Computed values

| Compound | Space group | Functional | Absorption of a small sphere in water (400 to 700 nm) [μm²/μm³] | Absorption of a small sphere in water (700 to 1350 nm) [μm²/μm³] |
|---|---|---|---|---|
| LaMgPd2Zn2 | No. 164 | DFT-r2SCAN | 25 | 3.8 |
| Sr2Mg2Zn3 | No. 12 | DFT-r2SCAN | 21 | 3.8 |